Task: estimate the PET-OMat-S (machine-learned potential) result for Ba4Ni4SiGe7 in Cm.
Answer: unit cell volume (32 atoms) 702.8 Å³ and volume per atom 21.96 Å³

Task: estimate the rVV10 result for Ta3NbS8 in R-3m.
Answer: cell volume (hexagonal axes) 734.7 Å³ and number of atoms in the cell 36

Task: estimate the DFT (LDA) result for PtSi in #129.
Answer: volume of the unit cell (4 atoms) 56.40 Å³

Task: estimate the MACE-MPA-0 (machine-learned potential) result for Ti3Ru3Si2Ge in #174 (remark: doubtful: it relaxed to a cell whose proportions differ from the given one's by over 8%).
Answer: unit cell volume 130.9 Å³ and number of atoms in the cell 9

Task: estimate the DFT-r2SCAN result for Fe6CoSi in #160.
Answer: conventional cell volume (hexagonal axes) 272.2 Å³ and number of atoms in the cell 24

Task: estimate the DFT-r2SCAN result for USn2Sb in #123.
Answer: unit-cell volume (Z = 1) 102.4 Å³

Task: estimate the vdW-DF result for LiV2O4 in #10.
Answer: conventional cell volume (7 atoms) 75.27 Å³

Q: What does r2SCAN+rVV10 give for Ba2CuGa in R3m?
A: The conventional cell volume (hexagonal axes) is 454.4 Å³ and the number of formula units Z is 3.

Task: estimate the PET-OMAD-S (machine-learned potential) result for ordered Ba0.5Sr0.5O in #123.
Answer: unit cell volume 76.11 Å³ and number of atoms in the cell 4

Task: estimate the DFT-PBEsol result for K2GeAs2 in #72.
Answer: conventional cell volume (Z = 4) 605.0 Å³

Task: estimate the DFT-r2SCAN result for LiBeSnPN4 in #7.
Answer: conventional cell volume (Z = 2) 159.0 Å³

Q: What does PET-OMAD-S (machine-learned potential) give for B2NP in P3m1?
A: The volume of the unit cell (Z = 1) is 34.69 Å³.

Q: What does MACE-MPA-0 (machine-learned potential) give for Zn4La2C2AsP in #99?
A: The unit cell volume (10 atoms) is 187.1 Å³ and the volume per atom is 18.71 Å³.

Task: estimate the DFT-r2SCAN result for Y3Fe2AlSi2 in #63.
Answer: volume of the unit cell (Z = 4) 632.0 Å³

Task: estimate the CHGNet 0.3.0 (machine-learned potential) result for Ti2Pd3 in #63.
Answer: volume of the conventional unit cell (Z = 4) 309.7 Å³ and volume per atom 15.49 Å³

Task: estimate the DFT-r2SCAN result for ZnSnO2 in #12.
Answer: volume of the unit cell 488.6 Å³ and number of atoms in the cell 32

Q: What does DFT-r2SCAN give for K3ErSc2S6 in C2/m?
A: The cell volume is 570.5 Å³, the number of atoms in the cell is 24 and the volume per atom is 23.77 Å³.

Task: estimate the DFT-HSE06 result for Mo3Si2 in #127.
Answer: volume of the conventional unit cell (10 atoms) 140.4 Å³

Task: estimate the DFT-r2SCAN result for NiTi6N7 in #12.
Answer: unit cell volume (28 atoms) 263.5 Å³

Task: estimate the r2SCAN+rVV10 result for KLaGeSe4 in P21.
Answer: unit cell volume (14 atoms) 412.2 Å³

Task: estimate the PET-OMat-S (machine-learned potential) result for ZrIrPdAl in #216.
Answer: cell volume (Z = 4) 263.5 Å³

Q: What does PET-OMat-S (machine-learned potential) give for In3GaAl2N6 in #156?
A: The unit cell volume (24 atoms) is 323.3 Å³ and the volume per atom is 13.47 Å³.

Task: estimate the DFT-r2SCAN result for HfZr2C3 in #164.
Answer: cell volume V (6 atoms) 77.16 Å³

Q: What does revTPSS give for W3NbC4 in #187?
A: The unit cell volume (Z = 1) is 85.11 Å³.

Q: What does r2SCAN+rVV10 give for FePt2 in #139?
A: The conventional cell volume (Z = 2) is 85.38 Å³ and the volume per atom is 14.23 Å³.

Task: estimate the WC result for matlockite-type SrFI.
Answer: unit cell volume 156.1 Å³ and number of formula units Z 2

Task: estimate the DFT (LDA) result for SiO2 in #15 (remark: doubtful: it relaxed to a cell whose proportions differ from the given one's by over 8%).
Answer: volume of the conventional unit cell 291.9 Å³, number of formula units Z 8 and volume per atom 12.16 Å³

Q: What does rigid-ion Morse (force field) give for CaAl2O4 in #11?
A: The volume of the conventional unit cell is 143.5 Å³ and the number of formula units Z is 2.

Task: estimate the MACE-MPA-0 (machine-learned potential) result for SnGe5 in #36.
Answer: unit cell volume (24 atoms) 605.8 Å³ and volume per atom 25.24 Å³

Q: What does DFT-PBEsol give for Ir2N in #225?
A: The unit-cell volume (Z = 4) is 149.8 Å³.

Task: estimate the DFT-PBEsol result for Zr3GeSi2N8 in #6.
Answer: unit cell volume (14 atoms) 188.0 Å³ and volume per atom 13.43 Å³

Task: estimate the DFT-r2SCAN result for K2NpSnO6 in #225.
Answer: volume of the conventional unit cell 564.4 Å³, number of atoms in the cell 40 and volume per atom 14.11 Å³